DFT results

We ran r²SCAN with spin–orbit coupling on n-type carriers in Y4Te2SeS4 (No. 12) and found that its highest power factor normalised by the relaxation time at room temperature is 34 ×10¹⁰ W/(m K² s), its highest power factor normalised by the relaxation time at 600 K is 57 ×10¹⁰ W/(m K² s) and its highest power factor normalised by the relaxation time at 900 K is 66 ×10¹⁰ W/(m K² s).
We ran optB86b-vdW on Ti4CuGaC2 (P-6m2) (remark: doubtful: it includes the strain energy of another functional's geometry) and found that its enthalpy of formation is -0.65 eV per atom.
We ran DFT (r2SCAN) on δ-TiH2 (Fm-3m) and found that its ρ is 3.88 g/cm3, its energy relative to competing phases is -60 meV per atom, its cohesive energy per atom is 3.65 eV per atom and its total DOS at the Fermi energy is 0.50 per eV per atom. In the lab, it shows a density of 3.752 g/cm³ (fcc). In the lab, TiH2 (phase not stated) shows a cohesive energy of 3.59 eV per atom.
When an intermetallic Pd4NiIn5(110) slab (No. 123) (t_film = 4.5 Å) is calculated with PET-OMat-S (machine-learned potential), the specific surface energy is 0.78 J/m².
When SrMg2Pt (Cmcm) is calculated with DFT (r2SCAN), the interband part of Im ε(ω) at a photon energy of 0.5 eV is 66, the interband part of Im ε(ω) at a photon energy of 0.75 eV is 45, the interband part of Im ε(ω) at a photon energy of 1 eV is 27, the interband part of Im ε(ω) at a photon energy of 1.25 eV is 20, the interband part of Im ε(ω) at a photon energy of 1.5 eV is 17 and the interband part of Im ε(ω) at a photon energy of 2 eV is 8.8.
When the strontium hafnium sulfide Sr2HfS4 (No. 139) is calculated with AM05 (remark: without LO-TO splitting), the highest phonon wavenumber at q = 0 (without LO–TO splitting) is 393 cm-1.
When Li2Sr3In (P-3m1) is calculated with DFT (r2SCAN), the Sr 4d partial density of states at the Fermi level per eV per Sr atom is 0.78, the In 5s partial density of states at the Fermi level per eV per In atom is 0.022 and the In 5p partial density of states at the Fermi level per eV per In atom is 0.95.
We ran DFT (r2SCAN) on the hafnium silicide Hf6Si (No. 140) (nonmagnetic calculation) and found that its cell volume per atom is 21.0 Å3/atom.
We ran r²SCAN shifted to the HSE06 gap with spin–orbit coupling on Cs2AtBr7 (No. 139) and found that its calculated onset–gap separation (E_onset − E_gap) is 0.11 eV, its threshold energy for direct absorption of 10 per micrometer is 2.20 eV, its linear absorption coefficient (direct transitions, 589 nm) is 4.4 per μm and its ideal solar conversion efficiency of a 0.5 micron thick PV cell without phonon-assisted absorption is 20.0 %.
We ran DFT (r2SCAN) on YRh3As2 (C2/m) and found that its cell volume per atom is 16.7 Å3/atom.
When the gadolinium bismuth oxide Gd3Bi5O12 (No. 217) (calculated at 300 K) is calculated with DFT (r2SCAN), the median phonon mean free path for heat conduction is 36 nm, the median speed of heat-carrying phonons is 2.1 km s⁻¹ and the median lifetime of the phonons responsible for heat conduction is 19 ps.
We ran DFT (r2SCAN) on CsSrSi2NH6F22 (No. 1) and found that its enthalpy of formation is -2.33 eV per atom.
When the scandium niobium arsenide ScNbAs2 (No. 160) is calculated with DFT (r2SCAN), the reflectance at 450 nm is 41 %, the reflectance at 550 nm is 47 %, the reflectance at 633 nm is 46 % and the reflectance at 650 nm is 46 %.
When Ag2S (Cmcm) is calculated with DFT (r2SCAN), the phonon cutoff frequency is 310 cm-1, the highest longitudinal-optic mode frequency at the Brillouin zone centre is 302 cm-1, the mean phonon frequency is 124 cm-1, the Debye temperature from the mean phonon frequency is 239 K, the max. phononic bandgap width is 88 cm-1 and the zero-point energy correction is 23.2 meV per atom. In the lab, Ag2S (α, monoclinic, P21/c) shows a Debye temperature of 70 K.
When the thallium yttrium bismuth selenide Tl2YBiSe4 (No. 10) is calculated with r²SCAN+rVV10, the effective electron mass at 3° to the [101] direction is 0.15 m_0, the electron effective mass along [010] is 0.20 m_0 and the effective electron mass at 9° to the [10−1] direction is 0.80 m_0.
We ran DFT (r2SCAN) on rhombohedral KNbO3 (No. 160) and found that its largest longitudinal component of the piezoelectric stress tensor in any direction is 7.37 C m⁻², its hydrostatic charge coefficient dh (absolute value) is 21.5 pC/N, its longitudinal piezoelectric g constant maximised over direction is 114 mV m/N, its maximum k_t² is 56.2 %, its max. thickness-shear k² is 89.8 % and its maximum clamped-film piezoelectric constant e31,f is 14.8 C m⁻².
We ran r²SCAN+U on Cr2P4O13 (No. 14) (calculated at 300 K) and found that its 50% quantile of the κL-weighted phonon frequency distribution for a 100 nm grain size is 70 cm-1 and its 90% quantile of the κL-weighted phonon frequency distribution for a 100 nm grain size is 275 cm-1.
When maricite-type AgMgVO4 is calculated with DFT (r2SCAN), the calculated direct band gap is 2.74 eV.
When Ag2CuMgF6 (P21/c) is calculated with hybrid DFT (HSE06), the maximum absolute site-projected moment within Cu spheres is 0.84 μ_B.
When ZrTiZnIn (P4mm) is calculated with DFT (r2SCAN), the density of states at the Fermi level is 0.54 per eV per atom.
When LiZn2CoMn2O8 (No. 36) is calculated with r²SCAN+U, the B0 is 176 GPa.
When intermetallic MnCoAl2 (No. 123) is calculated with DFT (r2SCAN), the highest magnetic moment on any atom is 2.89 μ_B, the μ0M is 0.60 T, the Fermi-level spin polarization magnitude is 10 % and the ferromagnetic stabilization energy relative to the lowest competing magnetic order is 58 meV per magnetic atom.
We ran DFT (r2SCAN) on intermetallic Mg5Al (No. 189) and found that its main component Vzz of the EFG tensor at Al is -0.20 ×10²¹ V/m², its asymmetry parameter of the electric field gradient at Al is 0.00, its absolute value of the nuclear quadrupole coupling constant of aluminum is 0.699 MHz and its Al NQR frequency ν_NQR (highest line) is 0.210 MHz.
When amorphous 60.8HfO2-13.9Nb2O5-12.7La2O3-12.7BaO (mol%) is calculated with r²SCAN+rVV10 (remark: a learned potential made the glass), the glass-limit thermal conductivity at room temperature from Cahill's formula is 0.80 W m-1 K-1, the high-temperature amorphous limit of thermal conductivity (Cahill–Pohl) is 0.87 W m-1 K-1, the vL is 4.49 km s⁻¹ and the transverse sound speed cT is 2.33 km s⁻¹.
We ran DFT (r2SCAN) on the cerium rhodium oxide Ce2Rh2O7 (No. 227) and found that its calculated energy band gap is 0.57 eV.
When interstitial Sc in 2H-CuScO2 (P63/mmc) is calculated with r²SCAN with HSE06 band edges (remark: further charges may be stable), the (+3/+2) thermodynamic transition level above the valence band edge is 1.93 eV, the (+3/+2) thermodynamic transition level below the conduction band edge is 1.74 eV, the (+2/+1) thermodynamic transition level above the valence band edge is 2.00 eV, the (+2/+1) thermodynamic transition level below the conduction band edge is 1.67 eV, the (+1/-1) thermodynamic transition level above the valence band edge is 2.43 eV and the (+1/-1) thermodynamic transition level below the conduction band edge is 1.24 eV.
When GeSiC (No. 156) (-3% [0001] uniaxial strain, lateral dimensions fixed) is calculated with hybrid DFT (HSE06), the calculated energy band gap is 0.00 eV.
We ran r²SCAN+U on the random-alloy phase of Sr2V0.733Ir0.267O4 (No. 139) (remark: One of its two starts of the spins gave no result, and may have been far lower, so its energies are only upper limits) and found that its cell volume per atom is 13.3 Å3/atom.
We ran hybrid DFT (HSE06) on intermetallic Y2Pt2In (No. 71) (remark: without LO-TO splitting) and found that its highest phonon wavenumber at q = 0 (without LO–TO splitting) is 183 cm-1.
We ran r²SCAN+rVV10 on a film of Ta2C(0001) [P-3m1] on MnPt(110) [P4/mmm] and found that its ideal work of separation is 5.16 J/m², its smallest cross-interface atomic separation is 2.66 Å and its contact potential difference Φ(Ta2C) − Φ(MnPt) is 0.465 eV.
When a substitutional sulfur impurity at the phosphorus site (SP) in barium tin phosphide Ba3SnP3 (No. 14) (Wyckoff site 4e at 0.26, 0.7, 0.87, growth conditions giving the lowest defect formation energy) is calculated with r²SCAN+rVV10 with HSE06 band edges, the defect formation energy at the valence band maximum (q = +1) is 0.42 eV and the defect formation energy at the valence band maximum (q = -1) is 2.21 eV.
We ran r²SCAN+rVV10 on a film of GaAs(110) [F-43m] on AgAlO2(10-10) [P63/mmc] and found that its ideal work of separation is 0.70 J/m², its smallest cross-interface atomic separation is 1.99 Å and its interface dipole is 0.63 eV.